PET-OMAD-S+D3(BJ) (machine-learned potential) gives AlB₇N₈ (space group Fmm2) a volume of the unit cell (Z = 4) of 586.7 Å³.